Q: What does LDA give for hexagonal indium nitride?
A: The unit cell volume is 60.43 Å³ and the number of formula units Z is 2.

Q: What does GGA-PBE give for Rb4CuPBr3 [P-6m2]?
A: The unit cell volume (Z = 1) is 379.9 Å³ and the volume per atom is 42.21 Å³.

Q: What does r²SCAN give for O8 P2 Rb2 Zr1 [#147]?
A: The unit cell volume (Z = 1) is 224.9 Å³.

Q: What does MACE-MPA-0 (machine-learned potential) give for NbAl2 [Fddd]?
A: The unit cell volume is 403.5 Å³ and the number of atoms in the cell is 24.

Task: estimate the r²SCAN result for Fe5Ir [C2/m].
Answer: unit cell volume 148.0 Å³ and number of atoms in the cell 12

Task: estimate the r2SCAN+rVV10 result for NaInGeSe4 [I-4].
Answer: unit cell volume 385.3 Å³ and number of formula units Z 2

Q: What does HSE06 give for Cu3PSe3S [Cm]?
A: The unit cell volume is 319.4 Å³ and the number of formula units Z is 2.

Task: estimate the r²SCAN result for Al1 Sc2 [#190].
Answer: unit cell volume (18 atoms) 391.7 Å³

Q: What does PBEsol+U give for Se1 Te1 Zn2 [#156]?
A: The unit cell volume is 97.73 Å³ and the number of formula units Z is 1.

Q: What does MACE-MPA-0 (machine-learned potential) give for Ca2 O6 Ta1 Zr1 [#123]?
A: The unit cell volume (10 atoms) is 136.6 Å³.

Q: What does GGA-PBEsol give for Pt3Ru3GeSi2 [P-62m]?
A: The unit cell volume is 127.4 Å³ and the number of formula units Z is 1.

Task: estimate the GGA-PBEsol result for As4 Ga1 In3 [#166].
Answer: unit cell volume (hexagonal axes) 518.4 Å³, number of formula units Z 3 and volume per atom 21.60 Å³

Task: estimate the r²SCAN result for Co1 Sc1 Sn2 [#63].
Answer: unit cell volume 303.8 Å³ and number of formula units Z 4

Q: What does GGA-PBEsol give for ZnGa2Po4 [Ama2]?
A: The unit cell volume is 905.8 Å³, the number of atoms in the cell is 28 and the volume per atom is 32.35 Å³.

Task: estimate the AM05 result for AgCu2Cl4 [P-42m].
Answer: unit cell volume 164.1 Å³ and number of atoms in the cell 7

Task: estimate the PET-OMat-S (machine-learned potential) result for Rh3 Ru1 [#123].
Answer: unit cell volume 55.86 Å³ and number of formula units Z 1

Q: What does HSE03 give for ordered YTe0.5S0.5 [#160]?
A: The unit cell volume (hexagonal axes, 12 atoms) is 296.4 Å³.

Q: What does r²SCAN give for HgZn5S4Se2 [Cm]?
A: The unit cell volume (24 atoms) is 517.2 Å³.

Q: What does r²SCAN give for RhTaO4 [I41md]?
A: The unit cell volume (24 atoms) is 269.3 Å³.

Q: What does r2SCAN+SOC give for Au2 In2 Mg1 Na1 [#164]?
A: The unit cell volume is 124.7 Å³ and the number of atoms in the cell is 6.

Q: What does BEEF-vdW give for Ag2 Si2 Y1 [#69]?
A: The unit cell volume is 376.0 Å³ and the number of atoms in the cell is 20.

Task: estimate the PET-OMAD-S (machine-learned potential) result for Hg2 Mg2 S1 Se3 [#8].
Answer: unit cell volume 424.9 Å³, number of atoms in the cell 16 and volume per atom 26.56 Å³

Task: estimate the r²SCAN result for Li1 Mg1 Nb1 O4 V1 [#62].
Answer: unit cell volume (Z = 4) 304.3 Å³ and volume per atom 9.510 Å³

Task: estimate the LDA result for Cd1 N2 Si1 [#160].
Answer: unit cell volume (hexagonal axes, Z = 3) 142.5 Å³

Task: estimate the r²SCAN result for Cr1 Pb3 Se1 Te3 [#160].
Answer: unit cell volume (hexagonal axes, 24 atoms) 730.2 Å³ and volume per atom 30.43 Å³

Q: What does GGA-PBEsol give for La5N4P [C2/m]?
A: The unit cell volume is 398.0 Å³, the number of atoms in the cell is 20 and the volume per atom is 19.90 Å³.

Q: What does r²SCAN give for Fe2 Nb1 P1 Sc1 Si1 [#129]?
A: The unit cell volume is 172.0 Å³, the number of atoms in the cell is 12 and the volume per atom is 14.33 Å³.

Task: estimate the GGA-PBEsol result for C1 Ga1 Hf2 [#194].
Answer: unit cell volume (8 atoms) 127.4 Å³ and volume per atom 15.92 Å³

Q: What does OFR2 give for Hf1 Ir2 Zn1 [#123]?
A: The unit cell volume (4 atoms) is 60.41 Å³ and the volume per atom is 15.10 Å³.

Q: What does r²SCAN give for Ca3 Nb2 O8 [#12]?
A: The unit cell volume (Z = 2) is 378.8 Å³ and the volume per atom is 14.57 Å³.

Task: estimate the r²SCAN result for Cd2 O6 Sr1 W1 [#12].
Answer: unit cell volume 276.7 Å³ and number of atoms in the cell 20

Task: estimate the r²SCAN result for Cs2 Si1 Zn1 [#63].
Answer: unit cell volume 609.6 Å³, number of atoms in the cell 16 and volume per atom 38.10 Å³